At the LDA level, LiBeP in #129 shows a unit cell volume (6 atoms) of 73.83 Å³ and a volume per atom of 12.31 Å³.